DFT results

TaW3S4Se4 (Cm, monoclinic), As replacing Se (As_{Se}) (site 4 of 4), site fraction 1/8; rVV10; density of states within about 0.4 eV of the Fermi energy 0.318 states/eV per atom
Ru2CoNi3Al6 (P3m1, trigonal), neutral vacant Ni site (Vac_{Ni}) (site 1 of 3), 36-atom simulation cell; SOGGA; density of states within about 0.4 eV of the Fermi energy 0.461 states/eV per atom
Au3SnSb2 (Fmmm, orthorhombic); r²SCAN+SOC; density of states within about 0.4 eV of the Fermi energy 0.446 states/eV per atom
Ti3MoNi2 (P4/mmm), neutral Ti-on-Ni antisite, 24-atom cell; DFT-r2SCAN; density of states within about 0.4 eV of the Fermi energy 1.057 states/eV per atom